## (H$_{3}$O)NO$_{3}$·2H$_{2}$O in P2$_{1}$2$_{1}$2$_{1}$
r2SCAN+rVV10 results
conventional cell volume: 444.6 Å³
number of atoms in the cell: 56

## CoMnP in P$\bar{6}$2m
r2SCAN meta-GGA results
unit cell volume (Z = 3): 101.8 Å³
volume per atom: 11.31 Å³

## W4Nb3 in I4/mmm
DFT (PBEsol) results
cell volume: 229.0 Å³
number of formula units Z: 2

## GaCuMg in Imma
r2SCAN meta-GGA results
unit cell volume: 184.3 Å³
number of atoms in the cell: 12
volume per atom: 15.36 Å³